Calculated properties

Formula & Symmetry & Functional & Remark & Energy of formation [eV/atom] & measured \\
\hline
Fr2SiF6 & Fm-3m & DFT-r2SCAN & - & -3.39 & - \\
LiFeP$_{2}$O$_{7}$ & P2$_{1}$ & r²SCAN+U & - & -2.39 & - \\
ordered InAs$_{0.25}$Sb$_{0.75}$ & I$\bar{4}$2m & rSCAN & doubtful: it includes the strain energy of another functional's geometry & -0.27 & - \\
Sr$_{7}$LaTa$_{6}$V$_{2}$O$_{24}$ & R32 & DFT-r2SCAN & - & -3.18 & - \\
HgZn$_{5}$S$_{5}$Se & P3m1 & DFT (LDA) & - & -0.72 & - \\
Ca$_{4}$MgCdNiS$_{7}$ & R3m & DFT-r2SCAN & - & -1.75 & - \\
Cr$_{2}$AlB$_{2}$ MAB phase & - & DFT-PBEsol & - & -0.51 & - \\
Mn$_{2}$Ge & P6$_{3}$/mmc & DFT-r2SCAN & - & -0.15 & - \\
CaMnInBr5 & C2/c & r²SCAN+U+rVV10 & - & -1.46 & - \\
Fr2SiTe4 & C2/m & r²SCAN+rVV10 & - & -0.72 & - \\
Si2Te3 & P-31m & r²SCAN+rVV10 & - & 0.00 & Si2Te3 (P-31c): formation enthalpy = -18.3 kcal/mol, or -0.159 eV/atom (mass spectrometry of vapour) \\
Na$_{2}$CdO$_{2}$ & P2$_{1}$/c & DFT-r2SCAN & - & -1.31 & - \\